Computed values

orthorhombic PrNiGe3 [Cmmm]
functional: DFT (r2SCAN)
interband part of Im ε(ω) at a photon energy of 0.5 eV: 33
interband part of Im ε(ω) at a photon energy of 0.75 eV: 28
interband part of Im ε(ω) at a photon energy of 1 eV: 24
interband part of Im ε(ω) at a photon energy of 1.25 eV: 28
interband part of Im ε(ω) at a photon energy of 1.5 eV: 25
interband part of Im ε(ω) at a photon energy of 2 eV: 20

monoclinic La6CO2N3 [C2/m]
functional: DFT (r2SCAN)
interband part of Im ε(ω) at a photon energy of 0.5 eV: 5.4
interband part of Im ε(ω) at a photon energy of 0.75 eV: 2.5
interband part of Im ε(ω) at a photon energy of 1 eV: 4.8
interband part of Im ε(ω) at a photon energy of 1.25 eV: 4.9
interband part of Im ε(ω) at a photon energy of 1.5 eV: 4.0
interband part of Im ε(ω) at a photon energy of 2 eV: 2.5

hexagonal Zr5BSb3 [P6_3/mcm]
functional: DFT (r2SCAN)
interband part of Im ε(ω) at a photon energy of 0.5 eV: 73
interband part of Im ε(ω) at a photon energy of 0.75 eV: 49
interband part of Im ε(ω) at a photon energy of 1 eV: 41
interband part of Im ε(ω) at a photon energy of 1.25 eV: 27
interband part of Im ε(ω) at a photon energy of 1.5 eV: 23
interband part of Im ε(ω) at a photon energy of 2 eV: 20

MgIn8Ga6 [R-3]
functional: DFT (r2SCAN)
interband part of Im ε(ω) at a photon energy of 3 eV: 9.8
interband part of Im ε(ω) at a photon energy of 5 eV: 2.5

Sc2ZrCo [Cmcm]
functional: DFT (r2SCAN)
interband part of Im ε(ω) at a photon energy of 0.5 eV: 58
interband part of Im ε(ω) at a photon energy of 0.75 eV: 44
interband part of Im ε(ω) at a photon energy of 1 eV: 35
interband part of Im ε(ω) at a photon energy of 1.25 eV: 28
interband part of Im ε(ω) at a photon energy of 1.5 eV: 25
interband part of Im ε(ω) at a photon energy of 2 eV: 21

orthorhombic NiPdGa [Pnma]
functional: DFT (r2SCAN)
interband part of Im ε(ω) at a photon energy of 0.5 eV: 63
interband part of Im ε(ω) at a photon energy of 0.75 eV: 42
interband part of Im ε(ω) at a photon energy of 1 eV: 39
interband part of Im ε(ω) at a photon energy of 1.25 eV: 38
interband part of Im ε(ω) at a photon energy of 1.5 eV: 26
interband part of Im ε(ω) at a photon energy of 2 eV: 17

Pd7Bi2SbAs2 [I4/mmm]
functional: DFT (r2SCAN)
interband part of Im ε(ω) at a photon energy of 0.5 eV: 62
interband part of Im ε(ω) at a photon energy of 0.75 eV: 47
interband part of Im ε(ω) at a photon energy of 1 eV: 42
interband part of Im ε(ω) at a photon energy of 1.25 eV: 47
interband part of Im ε(ω) at a photon energy of 1.5 eV: 32
interband part of Im ε(ω) at a photon energy of 2 eV: 22

tetragonal Y2RhCu [P4/mmm]
functional: DFT (r2SCAN)
interband part of Im ε(ω) at a photon energy of 3 eV: 8.7
interband part of Im ε(ω) at a photon energy of 5 eV: 9.3

Mg2Pt3CuSi4 [P-4m2]
functional: DFT (r2SCAN)
interband part of Im ε(ω) at a photon energy of 0.5 eV: 86
interband part of Im ε(ω) at a photon energy of 0.75 eV: 47
interband part of Im ε(ω) at a photon energy of 1 eV: 37
interband part of Im ε(ω) at a photon energy of 1.25 eV: 23
interband part of Im ε(ω) at a photon energy of 1.5 eV: 14
interband part of Im ε(ω) at a photon energy of 2 eV: 9.4

orthorhombic LaCo2Si4 [Pnma]
functional: DFT (r2SCAN)
interband part of Im ε(ω) at a photon energy of 3 eV: 18
interband part of Im ε(ω) at a photon energy of 5 eV: 13

Cu5GeP [P4/mmm]
functional: DFT (r2SCAN)
interband part of Im ε(ω) at a photon energy of 3 eV: 15
interband part of Im ε(ω) at a photon energy of 5 eV: 7.7

Ag2Zn5 [C2/m]
functional: DFT (r2SCAN)
interband part of Im ε(ω) at a photon energy of 0.5 eV: 37
interband part of Im ε(ω) at a photon energy of 0.75 eV: 45
interband part of Im ε(ω) at a photon energy of 1 eV: 51
interband part of Im ε(ω) at a photon energy of 1.25 eV: 37
interband part of Im ε(ω) at a photon energy of 1.5 eV: 28
interband part of Im ε(ω) at a photon energy of 2 eV: 20